compound	symmetry	case	method	remark	result	experimental value
amorphous hafnium tantalum germanium oxide (Hf<sub>0.74</sub>Ta<sub>0.18</sub>Ge<sub>0.08</sub>O<sub>2.09</sub>)	-	-	r²SCAN with HSE06's shift	a learned potential made the glass	calculated optical band gap (Tauc) 5.145 eV; index of refraction (n) for 633 nm light 2.069	-
akimotoite (MgSiO3)	R-3	+3% uniaxial strain along [0001]	r2SCAN	-	calculated direct band gap 6.955 eV	unstrained MgSiO3 (enstatite, Pbca): band gap 8.8 eV (300 K, normal-incidence specular reflectance)
Mg<sub>16</sub>Al<sub>12</sub>S	R3m	-	r2SCAN	-	principal EFG component V<sub>zz</sub> at the S site -1.55 ×10²¹ V/m²; sulfur electric field gradient (EFG) asymmetry parameter 0.00; magnitude of C<sub>Q</sub>(S) 2.60 MHz; highest pure quadrupole resonance frequency of sulfur 1.30 MHz	-
GdCoSi	P4/nmm	-	r2SCAN	-	min. optical phonon freq. at Γ (imag. as negative) 102.0 1/cm	-
chalcopyrite CuAlSe<sub>2</sub>	-	-	TASK	-	hole effective mass (harmonic mean over directions) 0.772 m₀	-
Cu<sub>8</sub>Al<sub>2</sub>Si	C2/m	-	r2SCAN	-	unscreened free-carrier plasma energy ħω_p 7.23 eV; minimum unscreened ħω_p over polarizations 6.81 eV; lowest bulk plasmon energy 17.54 eV; plasmonic figure of merit −ε′/ε″ at 633 nm 0.66; solar-weighted absorptance of an optically thick sample 27 %; T<sub>vis</sub> of a 10 nm film 31 %	-
CaAgSeF	P4/nmm	-	r²SCAN + SOC	-	VB spin splitting 0.00 meV; spin-splitting parameter α of the valence band 0.00 eV Å; CB spin splitting 0.00 meV; spin-splitting coefficient α<sub>CB</sub> 0.00 eV Å	-
orthorhombic Er2 Pb1 S4	Pnma, No. 62	-	r2SCAN	4f levels left out	calculated smallest direct band-gap energy E<sub>g</sub>,dir 2.73 eV	-
johachidolite CaAlB<sub>3</sub>O<sub>7</sub>	-	at 600 K	r2SCAN	-	Λ<sub>median</sub> of heat-carrying phonons 4.0 nm; median group velocity of heat-carrying phonons 4.5 km s⁻¹; median phonon scattering time for heat-carrying modes 1.1 ps	-
ScZr<sub>2</sub>N<sub>2</sub>	Immm	-	r2SCAN	-	unscreened free-carrier plasma energy ħω_p 4.33 eV; minimum unscreened ħω_p over polarizations 3.95 eV; lowest bulk plasmon energy 14.14 eV; solar-weighted absorptance of an optically thick sample 48 %; T<sub>vis</sub> of a 10 nm film 35 %; spectral width of the indefinite-permittivity range 0.00 eV	-
CaPdPtSi2	I-4m2	-	r2SCAN	-	reflectivity at 450 nm 40 %; reflectivity at 550 nm 58 %; reflectivity at 633 nm 63 %; reflectivity at 650 nm 62 %	-
RbMgVCl<sub>6</sub>	C2	-	r²SCAN + SOC	-	V orbital magnetic moment (spin quantization axis along b) -0.035 Bohr magnetons	-
MgRuO<sub>4</sub>	P2/c	at 300 K	r2SCAN	-	Λ<sub>median</sub> of heat-carrying phonons 24 nm; median group velocity of heat-carrying phonons 3.4 km s⁻¹; median phonon scattering time for heat-carrying modes 6.4 ps	-
Tl<sub>2</sub>HgSiSe<sub>4</sub>	I-42m	at 2 GPa	HSE06	-	calculated direct band gap 1.262 eV	-
CaPt<sub>2</sub>B<sub>2</sub>C	I4/mmm	-	r2SCAN	-	Re ε<sub>r</sub> at 633 nm wavelength 4.7; dielectric loss factor ε″ at 633 nm wavelength 18	-
CoNi5	P4/mmm	-	r2SCAN	-	net magnetization 0.91 Bohr magnetons per atom	-
a-Al<sub>2</sub>O<sub>3</sub>/AlFe interface	-	-	r2SCAN	a learned potential made the glass; this method failed a lab check: effective work function on HfO₂	effective work function 3.64 eV	-
Ag<sub>2</sub>ZnSiO<sub>4</sub>	Pc	n-type conduction	r²SCAN + SOC	The undoped crystal's own electrons and holes change the coefficient by 10 μV/K or more up to 10¹⁸ per cm³ at 900 K, and the second set's often at heavier doping and lower temperature too. Those values hang on the gap, and on giving electrons and holes the same relaxation time. r2SCAN usually makes a gap too narrow. HSE06 gives these bands a gap of 2.18 eV	thermopower at 900 K for a doping level of 1e+18 cm⁻³ -474 uV/K; thermopower at 900 K for a doping level of 1e+19 cm⁻³ -308 uV/K; thermopower at 900 K for a doping level of 1e+20 cm⁻³ -134 uV/K	-
BiGaO<sub>4</sub>	Cmmm	-	r2SCAN	-	elastic tensor component C<sub>44</sub> 102 GPa; elastic tensor component C<sub>55</sub> 63.5 GPa; elastic tensor component C<sub>66</sub> 37.1 GPa	-
Na<sub>6</sub>ZnS<sub>4</sub>	P6<sub>3</sub>mc	-	r2SCAN	-	principal EFG component V<sub>zz</sub> at the Zn site 0.32 ×10²¹ V/m²; zinc electric field gradient (EFG) asymmetry parameter 0.00; magnitude of C<sub>Q</sub>(Zn) 0.951 MHz; highest pure quadrupole resonance frequency of zinc 0.285 MHz	-
CoNi<sub>3</sub>P<sub>2</sub>	Ibam	-	r2SCAN	-	bulk modulus B 204 GPa	-
rhombohedral CaCN<sub>2</sub>(01-12)/cubic ZrO<sub>2</sub>(111) interface	-	-	r²SCAN+rVV10	-	ideal work of separation 0.95 J m⁻²; shortest interatomic distance across the interface 2.22 Å; interface dipole potential step ΔV -1.21 eV	-
ZrIrGe	Pnma	-	r2SCAN	-	volume-specific absorption cross-section σ<sub>abs</sub>/V of a small sphere in H₂O (400–700 nm) 11 μm²/μm³; volume-specific absorption cross-section σ<sub>abs</sub>/V of a small sphere in H₂O (700–1350 nm) 3.5 μm²/μm³	-
SrYAgTe<sub>2</sub>Se	Cmcm	-	HSE06 + SOC	-	undoped a-axis Seebeck coefficient at 900 K -124 uV/K; intrinsic b-axis thermopower at 900 K 192 uV/K; S<sub>c</sub> (undoped, 900 K) -81 uV/K	-
Sr<sub>5</sub>FeMo<sub>4</sub>O<sub>15</sub>	P1	-	r²SCAN+U	-	E above hull 14 meV per atom; crystallographic density D<sub>x</sub> 5.85 g/cc	-
CaY2O4	Fd-3m	(111) surface, ending in half a plane of Y over Ca, from the bulk band edges	HSE06	-	surface electron affinity -1.73 eV	-
Fm-3m Au(100) on P63/mmc CuScO2(10-10)	-	-	r²SCAN+rVV10	-	shortest interatomic distance across the interface 2.32 Å; interface dipole potential step ΔV 0.72 eV	-
LaPdSb	P6<sub>3</sub>/mmc	-	r²SCAN + SOC	The undoped crystal's own electrons and holes change the coefficient by 10 μV/K or more up to 10²⁰ per cm³ at 300 K, up to 10²⁰ at 600 K and up to 10²⁰ at 900 K, and the second set's often at heavier doping and lower temperature too. Those values, of which some even have their sign reversed, hang on the overlap, and on giving electrons and holes the same relaxation time	intrinsic charge-carrier density (n<sub>i</sub>, 300 K) 1.7e+20 per cm³; intrinsic charge-carrier density (n<sub>i</sub>, 600 K) 2.6e+20 per cm³; intrinsic charge-carrier density (n<sub>i</sub>, 900 K) 3.6e+20 per cm³	-
CaRuSn	P4/nmm	-	r2SCAN	-	plasma frequency ω<sub>p</sub> 2.08 eV; Fermi velocity v<sub>F</sub> (rms) 3.61 ×10⁵ m/s; ρ<sub>0λ</sub> product 44.0 ×10⁻¹⁶ Ω m²; ω<sub>p</sub>,min 1.24 eV; ω<sub>p</sub>,max 2.39 eV; ρλ along the most favorable axis 34.4 ×10⁻¹⁶ Ω m²	-
Li<sub>2</sub>InGaSe<sub>4</sub>	I-4	at 3 GPa	r2SCAN	-	volume per atom 23.1 Å^3/atom	-
K3PrAc2Se6	C2/m	-	r²SCAN+rVV10	4f levels left out	E above hull 5 meV per atom; crystallographic density D<sub>x</sub> 4.98 g/cc; formation enthalpy with spin-orbit coupling -2.056 eV atom⁻¹	-
Ba<sub>2</sub>Ti<sub>6</sub>O<sub>13</sub>	C2/m	-	r²SCAN+U shifted to the HSE06 gap	-	calculated E<sub>onset</sub> − E<sub>g</sub> 0.08 eV; optical absorption edge at 10 μm⁻¹ (direct transitions only) 1.51 eV	-